Q: What does r2SCAN+rVV10 give for PON (Cc)?
A: The D<sub>calc</sub> is 2.76 g cm⁻³, the formation energy with respect to competing phases is -54 meV/atom and the atomization energy per atom is 5.04 eV per atom.

Task: estimate the r2SCAN+rVV10 result for tin aluminum gallium oxide glass (Sn<sub>0.71</sub>Al<sub>0.19</sub>Ga<sub>0.1</sub>O<sub>1.855</sub>) (remark: a learned potential made the glass).
Answer: material density 5.995 g cm⁻³, Young's modulus 140.976 GPa, ⟨CN_cation⟩ 5.591, average bond distance 2.016 Å and ΔE<sub>form</sub> -2.007 eV per atom

Task: estimate the r²SCAN result for Pb4S2SeTe (I-42m).
Answer: D<sub>calc</sub> 5.762 g cm⁻³, nearest-neighbor distance averaged over all atoms 2.909 Å, length of lattice vector a 6.885 Å, c 13.37 Å and average nearest-neighbor distance at the 4-coordinate Pb site 2.958 Å

Task: estimate the r²SCAN result for Al<sub>2</sub>O<sub>3</sub> (Pbcn).
Answer: D<sub>calc</sub> 4.07 g cm⁻³, formation energy with respect to competing phases 101 meV/atom and atomization energy per atom 6.35 eV per atom
Experiment gives Al2O3 (phase not stated) a density of 3980 kg/m³, or 3.98 g/cm³ (ceramic, 99.5% Al2O3) and a cohesive energy of 6.33 eV per atom (atomization enthalpy at 298 K, from measured heats, thermochemical cycle).

Q: What does r²SCAN give for Ca2MgAg3 (P63/mmc)?
A: The D<sub>calc</sub> is 5.20 g cm⁻³, the formation energy with respect to competing phases is 26 meV/atom, the atomization energy per atom is 2.66 eV per atom and the Fermi-level density of states is 0.59 per eV per atom.

Q: What does r²SCAN give for HfLi<sub>8</sub>O<sub>6</sub> (P6<sub>3</sub>cm)?
A: The D<sub>calc</sub> is 3.70 g cm⁻³, the formation energy with respect to competing phases is 79 meV/atom and the atomization energy per atom is 4.73 eV per atom.

Q: What does r2SCAN+rVV10 give for amorphous Sb56Te44 (remark: a learned potential made the glass)?
A: The material density is 5.978 g cm⁻³, the Young's modulus is 23.446 GPa, the mean coordination is 2.783, the average bond distance is 2.902 Å and the ΔE<sub>form</sub> is 0.043 eV per atom.

Task: estimate the r²SCAN result for ordered Al<sub>0.5</sub>Ga<sub>0.5</sub>B<sub>2</sub> (Immm).
Answer: D<sub>calc</sub> 4.353 g cm⁻³, nearest-neighbor distance averaged over all atoms 1.969 Å, average distance d<sub>avg</sub> from Al to the 12 nearest atoms 2.419 Å and average distance d<sub>avg</sub> from Ga to the 12 nearest atoms 2.430 Å